When Cs2 H52 Mg25 (space group P1) is calculated with r2SCAN+rVV10, the cell volume V is 893.5 Å³ and the number of atoms in the cell is 79.
When SrRu2O6 (space group P-31m) is calculated with LAK, the volume of the unit cell (9 atoms) is 124.8 Å³.